Fe3CuAl2 in No. 38 by PBEsol → cell volume V 140.4 Å³, number of atoms in the cell 12
Rb4I3BrF4 in No. 38 by SevenNet-l3i5 (machine-learned potential) → cell volume V 737.9 Å³, number of formula units Z 2, volume per atom 30.74 Å³